Calculated properties

compound & space group & system & functional & remark & result & experimental value \\
\hline
Cu2PuCl8 & P-1 & - & r2SCAN+rVV10 & - & m* of holes at 5° from the normal to (001) 2.3 m_0; hole mass mh at 12 degrees from [110] 7.3 m_0; hole mass mh at 12 degrees from [1−10] 20 m_0 & - \\
tetragonal HfIr & P4/mmm, #123 & - & r2SCAN meta-GGA & - & E_form -1.01 eV/atom & HfIr (phase not stated): formation enthalpy -196.1 kJ/mol (crystal structure not reported) \\
hexagonal La2Ag6Al9 & P6/mmm, #191 & - & r2SCAN meta-GGA & - & average volume per atom 20.7 Å³ per atom & - \\
trigonal Cs2RuF6 & P-3m1, #164 & - & DFT (PBEsol) & - & VRH shear modulus G 9.32 GPa; Hill-averaged Young's modulus 24.48 GPa; elastic tensor component C11 42.05 GPa; elastic tensor component C12 20.09 GPa; elastic tensor component C13 13.44 GPa; elastic tensor component C33 26.81 GPa & - \\
orthorhombic Sc12Cu5In & Immm, #71 & - & r2SCAN meta-GGA & - & plasma frequency ωp 1.25 eV; Fermi velocity vF (rms) 1.43 ×10⁵ m/s; product of electrical resistivity ρ and carrier mean free path λ 51.1 ×10⁻¹⁶ Ω m²; ħω_p,min 1.11 eV; largest intraband plasma frequency 1.38 eV; ρλ product along the best axis 42.7 ×10⁻¹⁶ Ω m² & - \\
orthorhombic FeAu4Cu3 & Pmmm, #47 & - & r2SCAN meta-GGA & - & average volume per atom 14.7 Å³ per atom & - \\
monoclinic CaBi2RuO6 & C2, #5 & - & r2SCAN meta-GGA & - & Pugh's ductility index (B/G) 2.61; compressional wave velocity 3.40 km/s; shear-wave speed cs 1.71 km/s; Debye-averaged speed of sound 1.92 km/s; Debye temperature 237 K; κL,min 0.65 W/m·K & - \\
monoclinic Sr2SmSbO6 & P2_1/c, #14 & lithium incorporated on the strontium sublattice, optimal growth conditions for forming the defect & r2SCAN with HSE06 band edges & - & charge-state +1 formation energy (EF at the VB maximum) 2.16 eV; charge-state 0 formation energy (EF at the VB maximum) 2.29 eV; charge-state -1 formation energy (EF at the VB maximum) 3.38 eV & - \\
garnet Y3Al5O12 & - & Co_i migration, net charge 0, unpaired electrons: 1 & RPA+ on HSE06's orbitals & this method missed its lab check & 3D migration barrier 0.37 eV & - \\
bulk Janus 3R-MoSeS & - & selenium-site vacancy & r2SCAN+rVV10 with HSE06 band edges & - & photoluminescence linewidth at 300 K for recombination of a valence-band hole with the defect in charge state -1 0.16 eV & - \\
orthorhombic SrLaAuSe3 & Cmcm, #63 & - & r2SCAN+rVV10 & - & me* 0.25 m_0 & - \\
NiAs-type CuSn & - & - & PBEsol + spin-orbit coupling & - & Tc (μ* = 0.10) 0.11 K; Tc (μ* = 0.16) 0.00 K & - \\
Y2Sc3Rh2 & C2/m & - & r2SCAN meta-GGA & - & n(Y 4d) per atom summed over filled states 2.1; occupied Y 4d band centre relative to EF -1.62 eV; n(Sc 3d) per atom summed over filled states 1.7; occupied Sc 3d band centre relative to EF -1.75 eV; n(Rh 4d) per atom summed over filled states 8.5; occupied Rh 4d band centre relative to EF -2.84 eV & - \\
SrO2 & C2/c & - & r2SCAN meta-GGA & - & frequency of the highest phonon mode 887 1/cm; arithmetic mean of the phonon frequencies 288 1/cm; Debye temperature ΘD based on the mean phonon frequency ⟨ω⟩ 553 K; maximum phonon gap width Δω_max 456 1/cm; vibrational energy at 0 K 53.6 meV per atom; specific heat at constant volume at 298 K 0.522 J g⁻¹ K⁻¹ & - \\
orthorhombic YMoB4 & Pbam, #55 & - & r2SCAN + spin-orbit coupling & The undoped crystal's own electrons and holes change the coefficient by 10 μV/K or more up to 10¹⁸ per cm³ at 300 K, up to 10¹⁹ at 600 K and up to 10²⁰ at 900 K, and the second set's often at heavier doping and lower temperature too. Those values, of which some even have their sign reversed, hang on the gap, and on giving electrons and holes the same relaxation time. r2SCAN usually makes a gap too narrow. HSE06 gives these bands a gap of 0.54 eV & undoped a-axis Seebeck coefficient at 300 K -166 μV K⁻¹; undoped a-axis Seebeck coefficient at 600 K -155 μV K⁻¹; undoped a-axis Seebeck coefficient at 900 K -147 μV K⁻¹; Seebeck coefficient along b at zero doping and T = 300 K -370 μV K⁻¹; Seebeck coefficient along b at zero doping and T = 600 K -302 μV K⁻¹; Seebeck coefficient along b at zero doping and T = 900 K -233 μV K⁻¹ & - \\
monoclinic Gd2La2O3N & Pm, #6 & - & DFT (PBEsol) & - & E_form -2.67 eV/atom & - \\
monoclinic YSc2Hf3N6 & C2/m, #12 & - & PET-MAD-S 1.6 (machine-learned potential) & - & average volume per atom 12.0 Å³ per atom & - \\
rhombohedral SnCd6Se5Te2 & R3m, #160 & - & HSE06 hybrid DFT & - & calculated bandgap 1.01 eV & - \\
orthorhombic Pb3CdSeTe3 & Amm2, #38 & - & r2SCAN meta-GGA & - & E_form -0.51 eV/atom & - \\
monoclinic Be2Sn2As3P & C2, #5 & mobile holes (h⁺) & r2SCAN + spin-orbit coupling & The undoped crystal's own electrons and holes change the coefficient by 10 μV/K or more up to 10¹⁸ per cm³ at 900 K, and the second set's often at heavier doping and lower temperature too. Those values hang on the gap, and on giving electrons and holes the same relaxation time. r2SCAN usually makes a gap too narrow. HSE06 gives these bands a gap of 1.26 eV & Seebeck coefficient at 900 K and a carrier concentration of 1e+18 cm⁻³ 548 μV K⁻¹; Seebeck coefficient at 900 K and a carrier concentration of 1e+19 cm⁻³ 413 μV K⁻¹; Seebeck coefficient at 900 K and a carrier concentration of 1e+20 cm⁻³ 233 μV K⁻¹; Seebeck coefficient at 900 K and a carrier concentration of 1e+21 cm⁻³ 100 μV K⁻¹ & - \\
tetragonal CeRuSi & P4/nmm, #129 & - & r2SCAN meta-GGA & - & modulus of rigidity (G) 49.4 GPa; modulus of elasticity 123 GPa; Poisson's ratio (μ) 0.25; density 7.31 g/cm^3; bulk modulus 75.0 GPa; universal anisotropy factor AU 1.5 & - \\
tetragonal Ti5MnCo4 & P4/mmm, #123 & - & r2SCAN meta-GGA & - & abs. cross section per particle volume (small sphere in water, 400–700 nm) 7.7 μm²/μm³; abs. cross section per particle volume (small sphere in water, 700–1350 nm) 4.6 μm²/μm³ & - \\
Au4Zn5 & I4/mmm & - & r2SCAN meta-GGA & - & average Bader volume per Au atom 19.7 Å3; average Bader volume per Zn atom 12.2 Å3 & - \\
orthorhombic Ba2Pd5Bi3 & Ibam, #72 & - & r2SCAN+rVV10 & - & average Bader volume per Ba atom 26.3 Å3; average Bader volume per Pd atom 22.8 Å3; average Bader volume per Bi atom 26.7 Å3 & - \\
tetragonal Zn3P2 & - & - & revPBE0 & - & calculated bandgap 1.75 eV & band gap 1.5 eV (tetragonal, direct) \\
monoclinic GeSi2As3 & C2/m, #12 & silicon-site vacancy, on the 4i (0.26, 0, 0.71) site & r2SCAN+rVV10 with HSE06 band edges & further charges may be stable & 300 K emission peak width (FWHM) for capture of a CBM electron by the 0 charge state 0.20 eV & - \\
orthorhombic Zr6Ru5Pd & Immm, #71 & - & r2SCAN meta-GGA & - & n(Zr 4d) per atom summed over filled states 2.9; occupied Zr 4d band centre relative to EF -2.93 eV; n(Ru 4d) per atom summed over filled states 7.4; occupied Ru 4d band centre relative to EF -2.79 eV; n(Pd 4d) per atom summed over filled states 9.2; occupied Pd 4d band centre relative to EF -4.10 eV & - \\
cubic TaN(100)/α-Li2O(111) & - & - & r2SCAN+rVV10 & this method failed a lab check: work of separation & W_sep 0.999 J/m^2 & - \\
Rb4ZrS4 & P42/nmc & - & r2SCAN+rVV10 & - & energy spacing of the two uppermost valence bands 0.00 eV & - \\
rhombohedral Y4Pt3Ag & R-3m, #166 & - & r2SCAN meta-GGA & - & width of the photon-energy range with hyperbolic dispersion 0.00 eV; average interband ε₂ between 800 and 2500 nm 20 & - \\
tetragonal BaZnSe2 & P4_2/m, #84 & - & HSE06 hybrid DFT & - & calculated Eg (direct) 3.02 eV; calculated band gap with SOC 2.85 eV & - \\
kappa-Zr9Mo4Ni & - & - & r2SCAN meta-GGA & - & E_form -0.13 eV/atom & - \\